DFT results

| Crystal | Space group | System | Theory | Theoretical band gap [eV] |
|---|---|---|---|---|
| HfTaPdSi₂ | #8 | - | PBEsol | 0.00 |
| Cd₂Hg₂Zn₃Te₇ | #160 | - | PBEsol | 0.15 |
| AlGaCO | #25 | - | HISS | 2.51 |
| Ba2PdAu3 | Pmm2 | - | r2SCAN | 0.00 |
| MgCdS₂ | #123 | under 12 GPa pressure | r2SCAN0 | 2.21 |
| CdZnGeO4 | Imma | on the lattice of CdZnSnO4 | HSE06 | 1.88 |
| PtF₂ (platinum difluoride) | #205 | - | LAK | 0.00 |
| La₄C₂S | #166 | - | r2SCAN+rVV10 | 0.00 |